Computed values

r²SCAN+U+rVV10 run on Bi2MnBr8 (C2/m) finished: main component Vzz of the EFG tensor at Bi = 13.9 ×10²¹ V/m², quadrupole asymmetry parameter for bismuth = 0.72, magnitude of the Bi quadrupole coupling constant = 142 MHz, frequency of the uppermost Bi NQR line = 22.6 MHz, main component Vzz of the EFG tensor at Mn = 1.43 ×10²¹ V/m², quadrupole asymmetry parameter for manganese = 0.46